NaLiInGaS4 (C2) by r2SCAN (remark: doubtful: it includes the strain energy of another functional's geometry) => relative energy E$_{rel}$ (reference: I$\bar{4}$ ordering) 42.23 meV/atom
BeZnSi$_2$P$_4$ (Fmm2, orthorhombic) by PET-MAD-S 1.6 (machine-learned potential) => relative energy E$_{rel}$ (reference: I$\bar{4}$ ordering) 17.29 meV/atom